| crystal | symmetry | method | K0 [GPa] |
|---|---|---|---|
| B₃C₅Li₄ | #25 | DFT (r2SCAN) | 172 |
| C₁₈Ho₁₀Mn₁₃ | #217 | DFT (r2SCAN) | 148 |
| F₆NbV | #2 | r2SCAN+U | 15 |
| Ca2MnO4 | I41/acd | r2SCAN+U | 156 |
| Ni9ZnBi2 | P4/mmm | DFT (PBEsol) | 174 |
| LiTiO(AsO4) | Pnma | DFT (r2SCAN) | 101 |
| Cu₂GaInO₄ | #10 | DFT (PBEsol) | 148 |
| AuSbTe | C2/c | r2SCAN+rVV10 | 38 |